* Cr2WV in No. 216: r2SCAN spin polarization at the Fermi level -1 %